| Formula | Space group | System | experimental value | Method | Remark | Result |
|---|---|---|---|---|---|---|
| Ba₃P₂O₂Se₆ | P3̄m1, no. 164 | on the lattice of Ba3P2O2S6 | - | r2SCAN | doubtful | hole mass (harmonic mean over directions) 0.516 m_e |
| In₃Al₃NP₅ | P3m1, no. 156 | - | - | GFN1-xTB (tight binding) | without LO-TO splitting | highest zone-center phonon frequency 437 cm-1 |
| InSI | R3m | - | - | HSE06 with spin-orbit coupling where it matters, over all directions | - | mean electron effective mass 0.43 m_e |
| FePd₁₄Al intermetallic | P4/mmm, no. 123 | - | - | r2SCAN | - | states at the Fermi level 0.95 per eV per atom |
| Cu₃O₂F₂ | P2₁/c, no. 14 | - | - | r2SCAN | - | rms displacement along one axis at 298 K (Cu) 0.089 Å; rms displacement along one axis at 298 K (O) 0.087 Å; rms displacement along one axis at 298 K (F) 0.114 Å |
| Ba₂ZnBi₂ intermetallic | Ibam, no. 72 | Bi self-interstitial, in the growth that favours it most | - | r²SCAN+rVV10 with HSE06 band edges | - | formation energy with Fermi level in mid gap 1.69 eV |
| NbCoAuZn | P4mm | - | - | r2SCAN | - | interband ε2 (0.5 eV) 50; interband ε2 (0.75 eV) 38; interband ε2 (1 eV) 43; interband ε2 (1.25 eV) 35; interband ε2 (1.5 eV) 26; interband ε2 (2 eV) 20 |
| HfTiMo₁₄ intermetallic | Cmmm, no. 65 | - | - | r2SCAN | - | unscreened plasma energy of free electrons 6.45 eV; least unscreened plasma energy over polarisations 6.16 eV; lowest plasmon 11.12 eV; plasmonic quality −ε1/ε2 at 633 nm 0.10; sunlight absorbed by an opaque piece 33 %; daylight through a 10 nm film 15 % |
| yttrium platinum arsenide YPt₅As | P4/mmm, no. 123 | - | - | r2SCAN | - | bulk modulus 192 GPa |
| Sc₆Fe₂Pd intermetallic | Immm, no. 71 | - | - | r2SCAN | - | mean Bader charge (Sc) 1.13 e; mean Bader charge (Fe) -2.02 e; mean Bader charge (Pd) -2.74 e |
| Ga2S3 | P6122 | - | Ga2S3 (Cc): cohesive energy 3.92 eV per atom (heats of formation), density 3.65 g/cm³ (298 K) | r2SCAN | - | energy above hull 29 meV/atom; cohesive energy 3.69 eV/atom; density 3.56 g/cm³ |
| TiAl3-type VPd₃ | - | - | - | r2SCAN | - | plasma frequency 4.20 eV; rms Fermi velocity 3.68 ×10⁵ m/s; resistivity times mean free path 10.9 ×10⁻¹⁶ Ω m²; lowest plasma frequency 2.82 eV; highest plasma frequency 4.74 eV; resistivity times mean free path along best axis 8.62 ×10⁻¹⁶ Ω m² |